When La2NiAg (P4/mmm) is calculated with DFT-r2SCAN, the electric field gradient (EFG) Vzz at lanthanum nuclei is -0.48 ×10²¹ V/m², the asymmetry parameter of the electric field gradient at La is 0.00, the magnitude of CQ(La) is 2.40 MHz, the maximum lanthanum nuclear quadrupole resonance (NQR) frequency is 0.513 MHz, the electric field gradient (EFG) Vzz at nickel nuclei is 0.49 ×10²¹ V/m² and the asymmetry parameter of the electric field gradient at Ni is 0.00.
We ran DFT-r2SCAN on Fe9 Mg2 Zr1 (R-3m) and found that its electric field gradient (EFG) Vzz at magnesium nuclei is 0.31 ×10²¹ V/m², its asymmetry parameter of the electric field gradient at Mg is 0.00, its magnitude of CQ(Mg) is 1.48 MHz, its maximum magnesium nuclear quadrupole resonance (NQR) frequency is 0.445 MHz, its electric field gradient (EFG) Vzz at zirconium nuclei is 9.00 ×10²¹ V/m² and its asymmetry parameter of the electric field gradient at Zr is 0.00.